Formula, Symmetry, Theory, Highest spin moment in any atom-centred sphere [Bohr magnetons]
monoclinic CoCu2SiO5, C2/m, r²SCAN+U, 2.60